ordered Ta₀.₅Nb₀.₅C (space group C2/m, monoclinic) by PBEsol → unit-cell volume (24 atoms) 263.2 Å³
cubic antiperovskite Ca₃AuN by PBEsol → unit-cell volume (Z = 1) 108.4 Å³, volume per atom 21.67 Å³